Simulation summary

Compound, Symmetry, System, Theory, Result
IrTe6Br3, R-3c, -, "AMSET without the carriers' screening of phonons (r2SCAN's bands fitted to HSE06's, with spin-orbit coupling)", "μ_h (AMSET, 600 K) 8 cm²/Vs; p-type PF_max (AMSET, 600 K) 5.7 μW/(cm K²); AMSET thermopower at 600 K for 10¹⁹ cm⁻³ hole doping 391 μV K⁻¹; figure of merit zT at 600 K and optimal hole doping, using an assumed value of κ_l 0.28; second-best-axis μ_p at 600 K computed with AMSET 7 cm²/Vs; polar optical phonon scattering rate of holes in the pure crystal at 600 K 234.1 per ps"
tetragonal BeCdSi2As4, No. 82, -, "AMSET without the carriers' screening of phonons (r2SCAN's bands fitted to HSE06's, with spin-orbit coupling)", "μ_h (AMSET, 600 K) 114 cm²/Vs; p-type PF_max (AMSET, 600 K) 33.9 μW/(cm K²); AMSET thermopower at 600 K for 10¹⁹ cm⁻³ hole doping 369 μV K⁻¹; figure of merit zT at 600 K and optimal hole doping, using an assumed value of κ_l 1.01; second-best-axis μ_p at 600 K computed with AMSET 119 cm²/Vs; polar optical phonon scattering rate of holes in the pure crystal at 600 K 25.5 per ps"
tetragonal Zn2SiSe4, No. 121, "temperature: 600, carriers: holes, doping: 19", "AMSET, without screening, in r2SCAN with spin-orbit coupling", "μ_h (AMSET, 600 K) 4 cm²/Vs; AMSET thermopower at 600 K for 10¹⁹ cm⁻³ hole doping 563 μV K⁻¹; p-type PF_max (AMSET, 600 K) 14.0 μW/(cm K²)"